crystal; symmetry; method; average atomic volume at the MLIP-relaxed geometry [Å3/atom]; energy of formation from structural optimisation using only a machine-learning force field [eV/atom]; ΔE_hull from MLFF-only structural relaxation [meV/atom]
Li2Ba2GdSb3; C2/c; the learned potential PET-OMATPES, at its own relaxed structure and not DFT's; 31.24; -1.127; 107
PbVS2; P63/mmc; a learned potential, which relaxed it where DFT didn't; 19.72; -0.823; 25
LaPtSn; I4_1md; a learned potential, which relaxed it where DFT didn't; 25.23; -1.020; 112
BaIr2P2; I4/mmm; the learned potential PET-MAD, at its own relaxed structure and not DFT's; 20.08; -0.991; 38
Sc2ZrP2H2; R-3m; a learned potential, which relaxed it where DFT didn't; 14.32; -1.184; 31
HfOCl; Pmmn; the learned potential PET-MAD, at its own relaxed structure and not DFT's; 19.11; -2.593; 226
Y2SbS3I3; P2_1/m; the learned potential PET-MAD, at its own relaxed structure and not DFT's; 36.25; -1.493; 30
NaFeS2; Cm; the learned potential PET-OMATPES, at its own relaxed structure and not DFT's; 23.80; -0.729; 126
BaRhHgH; P-6m2; a learned potential, which relaxed it where DFT didn't; 19.32; -0.399; 81
BaC2N2; P42/nmc; a learned potential, which relaxed it where DFT didn't; 21.11; -0.447; 248
Li2LaAlO4; I-42m; the learned potential PET-MAD, at its own relaxed structure and not DFT's; 11.15; -2.988; 36
BaYTe4; Cmcm; a learned potential, which relaxed it where DFT didn't; 35.19; -1.346; 88
Zr2TiO2Se4; P-3m1; the learned potential PET-MAD, at its own relaxed structure and not DFT's; 20.29; -2.174; 40